crystal & symmetry & case & theory & remark & result \\
\hline
BaCm$_{2}$F$_{8}$ & C2/m & - & r2SCAN & - & effective mass of holes at 3° to the a-axis 11 mₑ \\
Mg$_{2}$FeTeO$_{6}$ & P1 & - & r2SCAN+U & - & phonon free energy F$_{ph}$(50 K) 72 meV/atom; phonon free energy F$_{ph}$(100 K) 71 meV/atom; phonon free energy F$_{ph}$(200 K) 65 meV/atom; phonon free energy F$_{ph}$(298 K) 51 meV/atom; phonon free energy F$_{ph}$(600 K) -25 meV/atom; phonon free energy F$_{ph}$(1000 K) -180 meV/atom \\
Eu(NO$_{3}$)$_{3}$ & P2$_{1}$/c & - & r2SCAN+rVV10 & - & average Bader volume of Eu 14.5 Å³; average Bader volume of N 5.8 Å³; average Bader volume of O 14.7 Å³ \\
Bi$_{4}$Ta$_{2}$O$_{11}$ & P$\bar{1}$ & Ru-for-Ta substitution (site 2 of 2), substitution level 1/4 & HSE06 & - & theoretical largest energy gap near the Fermi level 2.099 eV; theoretical HOMO-LUMO gap 2.099 eV; total spin moment m$_{s}$ of the cell 3 μ_B \\
Cs2LiRhF6 & P-3m1 & +2% uniaxial strain along [11-20] & PBEsol & doubtful & average electron effective mass 7.12 mₑ \\
PtAg$_{2}$Au$_{9}$ & P4/mmm & - & r2SCAN & - & bare Drude plasma energy 6.60 eV; localized surface plasmon resonance quality factor −ε$_{1}$/ε$_{2}$ at 633 nm 1.2; solar absorptance α$_{s}$ (opaque) 25 %; T$_{lum}$ (film thickness 10 nm) 42 %; hyperbolic window width 0.00 eV; mean imaginary dielectric constant ε₂ due to interband transitions at wavelengths of 800 to 2500 nm 20 \\
Au2TeBr6 & R-3 & - & HSE06+D3(BJ) & - & cell volume per atom 28.2 Å3/atom \\
AgTaNbS$_{4}$ & P3m1 & - & r2SCAN+rVV10 & - & 400–700 nm absorption cross section per volume of a sphere in water in the small-particle limit 6.5 μm²/μm³; 700–1350 nm absorption cross section per volume of a sphere in water in the small-particle limit 2.7 μm²/μm³ \\